- monoclinic TaTiSi2 [P2_1/m]: MACE-MPA-0 (machine-learned potential) volume of the conventional unit cell (8 atoms) 119.9 Å³
- tetragonal CdSnS2 [P4mm]: rev-vdW-DF2 volume of the conventional unit cell 97.57 Å³, number of formula units Z 1